DFT results

| Formula | Space group | Theory | Result |
|---|---|---|---|
| La3Pd5 | P-62m | r2SCAN meta-GGA | energy above the convex hull 6 meV per atom; cohesive energy (E<sub>coh</sub>) 4.91 eV/atom; Fermi-level density of states 0.39 per eV per atom; band-structure Sommerfeld coefficient γ<sub>band</sub> 7.44 mJ/(mol K²); density 8.76 g/cm^3 |
| Mg<sub>3</sub>RhSr | P2<sub>1</sub>/m | r2SCAN meta-GGA | energy above the convex hull 84 meV per atom; cohesive energy (E<sub>coh</sub>) 2.68 eV/atom; Fermi-level density of states 0.52 per eV per atom; band-structure Sommerfeld coefficient γ<sub>band</sub> 6.10 mJ/(mol K²); density 3.58 g/cm^3 |
| MnNbS5 | P21/m | r2SCAN+rVV10 | energy above the convex hull 5 meV per atom; cohesive energy (E<sub>coh</sub>) 4.55 eV/atom; Fermi-level density of states 0.38 per eV per atom; band-structure Sommerfeld coefficient γ<sub>band</sub> 6.23 mJ/(mol K²); density 3.81 g/cm^3 |
| PrNiGa2 | Cmmm | r2SCAN meta-GGA | energy above the convex hull 0.0 meV per atom; Fermi-level density of states 0.59 per eV per atom; band-structure Sommerfeld coefficient γ<sub>band</sub> 5.52 mJ/(mol K²); density 7.34 g/cm^3 |
| La<sub>3</sub>Sn<sub>4</sub>Zn<sub>4</sub> | C2/m | r2SCAN meta-GGA | energy above the convex hull 28 meV per atom; cohesive energy (E<sub>coh</sub>) 3.41 eV/atom; Fermi-level density of states 0.31 per eV per atom; band-structure Sommerfeld coefficient γ<sub>band</sub> 8.1 mJ/(mol K²); density 6.96 g/cm^3; formation energy per atom including spin-orbit coupling -0.618 eV/atom |
| Co<sub>2</sub>Ni<sub>5</sub>V | Fmm2 | r2SCAN meta-GGA | energy above the convex hull 90 meV per atom; cohesive energy (E<sub>coh</sub>) 4.71 eV/atom; Fermi-level density of states 1.00 per eV per atom; band-structure Sommerfeld coefficient γ<sub>band</sub> 18.88 mJ/(mol K²); density 8.87 g/cm^3 |
| HfPd<sub>9</sub>Zr<sub>2</sub> | P4/mmm | r2SCAN meta-GGA | energy above the convex hull 24 meV per atom; cohesive energy (E<sub>coh</sub>) 5.39 eV/atom; Fermi-level density of states 0.26 per eV per atom; band-structure Sommerfeld coefficient γ<sub>band</sub> 7.2 mJ/(mol K²); density 11.47 g/cm^3; formation energy per atom including spin-orbit coupling -0.833 eV/atom |
| AsBa<sub>5</sub>In<sub>2</sub> | I4/mcm | r2SCAN meta-GGA | energy above the convex hull 70 meV per atom; cohesive energy (E<sub>coh</sub>) 2.90 eV/atom; Fermi-level density of states 0.59 per eV per atom; band-structure Sommerfeld coefficient γ<sub>band</sub> 11.20 mJ/(mol K²); density 4.99 g/cm^3 |